Computed values

We ran DFT (PBEsol) on MgCdZn4S6 (P3m1, #156) and found that its ΔEf is -0.88 eV atom⁻¹. We ran r²SCAN+rVV10 on NdS2(010) with a Pt(100) overlayer, fit 3 and found that its minimum atom–atom distance between film and substrate is 2.22 angstrom and its interface dipole is 1.79 eV.